PET-MAD-S 1.6 (machine-learned potential) run on NaPdTl2F6 (I4/mmm) finished: conventional cell volume = 312.5 Å³, number of formula units Z = 2, volume per atom = 15.63 Å³
GGA-PBE run on GaAl2As3 (P3m1) finished: conventional cell volume = 283.4 Å³, number of atoms in the cell = 12
r²SCAN run on TiNb6In (Pm-3) finished: conventional cell volume (Z = 1) = 146.7 Å³
GGA-PBEsol run on Na2SrSiS4 (I-42m) finished: cell volume (Z = 2) = 368.4 Å³
r2SCAN+D3(BJ)+SOC run on TiMo7 (P4/mmm) finished: unit cell volume (8 atoms) = 123.1 Å³
r²SCAN run on black phosphorus (P) (Cmce) finished: volume of the unit cell (8 atoms) = 165.6 Å³
PBE0 run on scheelite-type CaZnF4 finished: volume of the conventional unit cell = 311.0 Å³, number of formula units Z = 4, volume per atom = 12.96 Å³
r²SCAN run on NbPdSi (Pnma) finished: cell volume V = 180.7 Å³, number of atoms in the cell = 12